{"formula": "cubic InTe(111)", "sg": "Pm-3m", "case": "terminated by a half-occupied layer of Te, with In beneath", "xc": "r2SCAN+rVV10", "half the trace of the surface stress tensor (tensile positive) [N/m]": 0.5}
{"formula": "Rb2Tl2Te3", "sg": "C2/m", "xc": "r2SCAN+rVV10", "plasma frequency [eV]": 0.34, "rms band velocity at the Fermi level [×10⁵ m/s]": 3.13, "min. plasma freq. [eV]": 0.09, "Drude plasma energy (maximum over directions) [eV]": 0.54, "best-axis ρλ [×10⁻¹⁶ Ω m²]": 706}
{"formula": "rhombohedral BiGa3(BO3)4", "sg": "R32", "case": "at 600 K", "xc": "DFT-r2SCAN", "a-axis κ_ph within one 100 nm crystallite [W m-1 K-1]": 2.9, "lattice thermal conductivity κ_L of an individual 100 nm crystallite along the b axis [W m-1 K-1]": 2.9, "c-axis κ_ph within one 100 nm crystallite [W m-1 K-1]": 2.8}
{"formula": "monoclinic Na3Mn2TaS6", "sg": "C2/m", "xc": "DFT-r2SCAN", "volume per atom [Å³ per atom]": 19.4}
{"formula": "cyclotriborazane (B3N3H12)", "xc": "DFT-r2SCAN", "band gap E_g neglecting spin-orbit coupling (r2SCAN) [eV]": 6.41}
{"formula": "Au2SnS3", "sg": "Cmc21", "xc": "r2SCAN+rVV10 and r2SCAN", "elastic tensor component C44 [GPa]": 25.5, "elastic tensor component C55 [GPa]": 7.6, "elastic tensor component C66 [GPa]": 7.4}
{"formula": "monoclinic La4PNS2", "sg": "P2/m", "xc": "DFT-r2SCAN", "N(E_F) [per eV per atom]": 0.34}
{"formula": "ZnO", "case": "substitutional Mg on the Zn site neighboring substitutional S on the O site", "xc": "DFT-HSE06", "metastable (+2/+1) defect level above the top of the valence band [eV]": 0.10, "metastable (+2/+1) defect level below the bottom of the conduction band [eV]": 2.43, "metastable (+1/0) defect level above the top of the valence band [eV]": 0.03, "metastable (+1/0) defect level below the bottom of the conduction band [eV]": 2.51}
{"formula": "tetragonal FePt4(110)", "sg": "I4/m", "case": "8.7 Å film", "xc": "DFT-r2SCAN", "density of states within about 0.2 eV of the Fermi energy [states/eV per atom]": 0.963, "spin polarisation of the electronic states near the Fermi level [%]": -23.73, "largest local magnetic moment (spin contribution) [μ_B]": 3.533}
{"formula": "amorphous ZrO2-SiO2-TeO2 (21 mol% ZrO2 and 10 mol% SiO2, balance TeO2)", "xc": "r2SCAN+rVV10", "remark": "a learned potential made the glass", "high-frequency dielectric constant": 4.17, "static dielectric constant": 18.6}
{"formula": "monoclinic AgZnInSe3", "sg": "Cm", "case": "at 300 K", "xc": "r2SCAN+rVV10", "lattice heat conductivity [W m-1 K-1]": 1.4, "isotope-pure lattice thermal conductivity (LTC) [W m-1 K-1]": 1.4, "κ_ph with boundary scattering for 100 nm grains [W m-1 K-1]": 1.0, "lattice contribution to the thermal diffusivity [mm²/s]": 0.91, "heat capacity at constant volume (C_v) [MJ/(m³ K)]": 1.54, "heat-capacity-weighted anharmonic linewidth-to-frequency ratio in percent": 4.6}
{"formula": "rhombohedral MgCrF6(10-11)", "sg": "R-3", "case": "terminated by a half-occupied layer of Mg, with F beneath, from the bulk band edges", "xc": "r2SCAN+U", "E_vac − E_CBM [eV]": 8.15}
{"formula": "orthorhombic BaCu2SiTe4", "sg": "I222", "case": "n-type carriers", "xc": "r2SCAN + spin-orbit coupling", "remark": "The undoped crystal's own electrons and holes change the coefficient by 10 μV/K or more up to 10¹⁸ per cm³ at 300 K, up to 10¹⁹ at 600 K and up to 10¹⁹ at 900 K, and the second set's often at heavier doping and lower temperature too. Those values hang on the gap, and on giving electrons and holes the same relaxation time. r2SCAN usually makes a gap too narrow. HSE06 gives these bands a gap of 0.59 eV", "peak τ-scaled power factor σS²/τ at room temperature [×10¹⁰ W/(m K² s)]": 2.3, "peak τ-scaled power factor σS²/τ at 600 K [×10¹⁰ W/(m K² s)]": 6.2, "peak τ-scaled power factor σS²/τ at 900 K [×10¹⁰ W/(m K² s)]": 11}
{"formula": "orthorhombic CsCaBiF6", "sg": "Imma", "xc": "DFT-r2SCAN", "nearest-neighbour Ca–F distance [Å]": 2.18, "nearest-neighbour Bi–F distance [Å]": 2.25, "nearest-neighbour Cs–F distance [Å]": 2.86}
{"formula": "monoclinic RbHgPuTe3", "sg": "P21/m", "xc": "r2SCAN+rVV10", "Rb 4p PDOS per atom integrated over occupied states": 6.0, "centroid of the occupied Rb 4p PDOS (E_VBM = 0) [eV]": -11.63, "Hg 5d PDOS per atom integrated over occupied states": 9.9, "centroid of the occupied Hg 5d PDOS (E_VBM = 0) [eV]": -7.55, "Pu 6d PDOS per atom integrated over occupied states": 2.2, "Pu 5f PDOS per atom integrated over occupied states": 5.4}
{"formula": "cubic YVFe4", "sg": "F-43m", "xc": "DFT-r2SCAN", "unscreened intraband plasma energy [eV]": 3.51, "lowest volume plasmon energy E_p [eV]": 8.88, "−ε_1/ε_2 at 633 nm": 0.30, "percentage of solar radiation absorbed by an opaque slab [%]": 38, "VLT (10 nm film) [%]": 21, "mean imaginary part of the interband dielectric function from 800 to 2500 nm": 41}
{"formula": "trigonal Rb2CrAgH6", "sg": "P-3m1", "xc": "DFT-r2SCAN", "calculated minimum direct band gap [eV]": 2.43}
{"formula": "monoclinic Cu3Au4Al2", "sg": "C2/m", "xc": "DFT-r2SCAN", "Cu 3d PDOS per atom integrated over occupied states": 9.8, "band center ε_3d − E_F of occupied Cu states [eV]": -2.95, "Au 5d PDOS per atom integrated over occupied states": 9.7, "band center ε_5d − E_F of occupied Au states [eV]": -5.40, "Al 3p PDOS per atom integrated over occupied states": 2.6, "band center ε_3p − E_F of occupied Al states [eV]": -4.66}
{"formula": "PdP2", "sg": "C2/c", "case": "at 300 K", "xc": "DFT-r2SCAN", "upper cut-off frequency enclosing 50% of the integrated spectral thermal conductivity κ(ω) for 100 nm grains [cm^-1]": 109, "upper cut-off frequency enclosing 90% of the integrated spectral thermal conductivity κ(ω) for 100 nm grains [cm^-1]": 203}
{"formula": "monoclinic CuTi15O32", "sg": "C2/m", "xc": "r2SCANh", "calculated E_g [eV]": 0.00}
{"formula": "tetragonal RuNiCuAl3", "sg": "P4mm", "xc": "r2SCAN+rVV10", "heat of formation [eV/atom]": -0.57}
{"formula": "orthorhombic Hf2Ni5Ir", "sg": "Pbam", "xc": "DFT-r2SCAN", "resistivity × MFP, worst axis [×10⁻¹⁶ Ω m²]": 24.8, "spin polarization of the current [%]": 0.0}
{"formula": "cubic Nb3Zn", "sg": "Pm-3n", "xc": "PBEsol+DMFT", "max. long-lived d moment (PM state) [μ_B]": 0.193, "instantaneous d-shell moment (maximum over sites) [μ_B]": 1.758, "quasiparticle mass enhancement": 1.151}
{"formula": "ThO2(110) on top of SiGe(110)", "xc": "r2SCAN+rVV10", "work of separation (WoS) [J/m2]": 1.73, "minimum interfacial distance [Å]": 1.73, "interfacial dipole energy [eV]": -3.76}